Computed values

C14H8S4 in Cc by r²SCAN+rVV10 => density-of-states mass of conduction electrons 10 mₑ, CB effective density of states at 300 K 8.1e+20 cm⁻³, gap to the next-higher conduction band 0.00 eV, effective hole mass 10 mₑ, m*_DOS,h 11 mₑ, effective density of states for holes at T = 300 K 9.3e+20 cm⁻³
PuMgCaO6 in P-31c, No. 163 by DFT (r2SCAN) => density-of-states mass of conduction electrons 25 mₑ, CB effective density of states at 300 K 3.2e+21 cm⁻³, gap to the next-higher conduction band 0.00 eV, effective hole mass 4.6 mₑ, m*_DOS,h 4.5 mₑ, effective density of states for holes at T = 300 K 2.4e+20 cm⁻³